Compound & Space group & Theory & Volume of the conventional unit cell [Å³] & Number of atoms in the cell & Volume per atom [Å³] \\
\hline
Cd$_4$S$_5$Zn & No. 119 & r2SCAN+rVV10 & 475.9 & 20 & 23.80 \\